DFT results

Task: estimate the DFT (PBE) result for trigonal AlGaP2 (space group P3m1, No. 156).
Answer: cell volume 83.62 Å³ and number of formula units Z 1